DFT results

crystal & space group & theory & result \\
\hline
YGaO3 & C2/m, monoclinic & GGA-PBE & unit cell volume (20 atoms) 259.1 Å³ \\
MoWIr2Rh6Ni6 & I-42m, tetragonal & GGA-PBEsol & unit cell volume 406.7 Å³; number of formula units Z 2 \\